Calculated properties

formula	space group	theory	result
Sr2PdIn2Sn4	I4/mmm	GGA-PBEsol	cell volume V (Z = 2) 476.4 Å³
Li3VO4	I-42m	r²SCAN	unit cell volume 167.8 Å³; number of formula units Z 2
rhombohedral BiFeO3	R3c	CHGNet 0.3.0 (machine-learned potential)	unit cell volume (hexagonal axes) 385.1 Å³; number of formula units Z 6
Sr4CuO5	Immm	HSE	cell volume 312.0 Å³; number of formula units Z 2
CsIn3	I-4m2	PET-OMAD-S (machine-learned potential)	unit cell volume 829.9 Å³; number of formula units Z 6
CdPb	P-6m2	GGA-PBEsol	conventional cell volume (2 atoms) 52.20 Å³; volume per atom 26.10 Å³
Hf3InB	Pm-3m	GGA-PBE	cell volume V 97.65 Å³; number of atoms in the cell 5; volume per atom 19.53 Å³
Al2HfSe4	P3m1	r²SCAN	cell volume (7 atoms) 185.8 Å³
LaNi2Al3	Cmcm	r²SCAN	unit cell volume 404.2 Å³; number of atoms in the cell 24
Ni2Pd3	C2/c	r²SCAN	unit cell volume 269.2 Å³; number of atoms in the cell 20; volume per atom 13.46 Å³
La2YbTh2	R-3m	r²SCAN	cell volume (hexagonal axes, 15 atoms) 521.1 Å³
palmierite-type Ba3Nb2O8	-	SevenNet-l3i5 (machine-learned potential)	volume of the conventional unit cell (hexagonal axes, 39 atoms) 709.7 Å³
Cu2AlInSe4	I-4	DFT-LDA	unit-cell volume (16 atoms) 350.5 Å³
Mn2BiSb	P-6m2	r²SCAN	conventional cell volume (Z = 1) 92.08 Å³; volume per atom 23.02 Å³
NbRuIrCu	Pmmm	vdW-DF-C09	unit-cell volume (4 atoms) 56.11 Å³; volume per atom 14.03 Å³
RbKCuVSe4	F222	r²SCAN	volume of the conventional unit cell (Z = 8) 1845 Å³
GaIn3As2PSb	Cm	DFT-LDA	conventional cell volume 426.8 Å³; number of formula units Z 2; volume per atom 26.67 Å³
Na3AlP3O9N	P213	r²SCAN	cell volume 799.0 Å³; number of atoms in the cell 68
IrRhAgGa	F-43m	optB86b-vdW	unit-cell volume (Z = 4) 235.6 Å³; volume per atom 14.72 Å³
quartz-type GaAsO4	-	revTPSS	conventional cell volume (18 atoms) 257.0 Å³
ZrSiC2	Cm	DFT-LDA	cell volume V (40 atoms) 484.8 Å³
MgFe2P2	I4/mmm	r²SCAN	unit cell volume 128.3 Å³; number of atoms in the cell 10
AgInS2	R-3m	GGA-PBEsol	volume of the unit cell (hexagonal axes) 229.9 Å³; number of formula units Z 3; volume per atom 19.15 Å³
Fe6AlSi	P4/mmm	r²SCAN	cell volume 93.84 Å³; number of atoms in the cell 8